Simulation summary

DFT (r2SCAN) run on Ni₁₅OsIr₂Zn₂ (space group R-3m, No. 166) finished: unit cell volume (hexagonal axes, Z = 3) = 681.6 Å³
DFT (r2SCAN) run on Al₅Si (space group Cmmm, No. 65) finished: unit cell volume (Z = 2) = 186.0 Å³
DFT (r2SCAN) run on SrCdZn (space group P4/nmm, No. 129) finished: unit cell volume = 163.7 Å³, number of formula units Z = 2
vdW-DF3-opt1 run on C₅H₂BrI₂N (space group P2₁/c, No. 14) finished: unit-cell volume = 764.6 Å³, number of atoms in the cell = 44
DFT (PBE) run on K₃AuO (space group Pm-3m, No. 221) finished: volume of the unit cell (Z = 1) = 150.8 Å³
PET-OMAD-S+D3(BJ) (machine-learned potential) run on ZrPtS₄ (space group P2/m, No. 10) finished: unit cell volume = 110.1 Å³, number of atoms in the cell = 6
DFT-LDA run on Li₃As (space group P6/mmm, No. 191) finished: unit cell volume = 81.10 Å³, number of atoms in the cell = 4
hybrid DFT (HSE06) run on Au₃AgIn₃Bi₂ (space group C222₁, No. 20) finished: conventional cell volume = 907.0 Å³, number of formula units Z = 4, volume per atom = 25.19 Å³
DFT (r2SCAN) run on Ti₂Ge₂N₅ (space group P-3m1, No. 164) finished: volume of the unit cell (9 atoms) = 99.27 Å³
r2SCAN+rVV10 run on Ba3HfS5 (space group I4/mcm) finished: unit cell volume (Z = 4) = 1021 Å³, volume per atom = 28.37 Å³
DFT (PBEsol) run on Ti₂Ge (space group I4/mcm, No. 140) finished: volume of the conventional unit cell = 189.5 Å³, number of atoms in the cell = 12
optB86b-vdW run on Mg5In3 (space group Fmmm) finished: unit cell volume = 727.0 Å³, number of formula units Z = 4, volume per atom = 22.72 Å³
HSE06+D3 run on C6H6Br2N2O (space group P-1) finished: unit-cell volume = 420.5 Å³, number of formula units Z = 2, volume per atom = 12.37 Å³
optB88-vdW run on SnGeBi₂Te₅ (space group R3m, No. 160) finished: conventional cell volume (hexagonal axes, Z = 3) = 955.8 Å³, volume per atom = 35.40 Å³
DFT (r2SCAN) run on Ta₃WMoC₄ (space group R3m, No. 160) finished: unit cell volume (hexagonal axes) = 311.9 Å³, number of formula units Z = 3
MACE-MPA-0 (machine-learned potential) run on GaAlO3 (space group R3c) finished: conventional cell volume (hexagonal axes) = 279.4 Å³, number of formula units Z = 6
SevenNet-0 (machine-learned potential) run on NaLaSn₂O₆ (space group I-42m, No. 121) finished: unit cell volume (Z = 2) = 266.2 Å³
MACE-MPA-0 (machine-learned potential) run on ScCdAlO4 (space group R3m) finished: conventional cell volume (hexagonal axes) = 255.0 Å³, number of atoms in the cell = 21
DFT (PBEsol) run on ScH₂F (space group P4/mmm, No. 123) finished: unit-cell volume (Z = 1) = 59.88 Å³, volume per atom = 14.97 Å³
hybrid DFT (HSE06) run on SrZn₅Se₆ (space group C2/m, No. 12) finished: unit cell volume (Z = 2) = 520.4 Å³
DFT (PBE) run on Cs₃As (space group Fm-3m, No. 225) finished: conventional cell volume = 729.2 Å³, number of atoms in the cell = 16
r2SCAN+U run on HgInNpI₆ (space group P312, No. 149) finished: unit cell volume (Z = 1) = 472.1 Å³
DFT (r2SCAN) run on RbLi₄AlO₄ (space group C222₁, No. 20) finished: unit-cell volume = 458.4 Å³, number of formula units Z = 4
MACE-MPA-0 (machine-learned potential) run on Li₂PdIn (space group F-43m, No. 216) finished: cell volume (16 atoms) = 265.3 Å³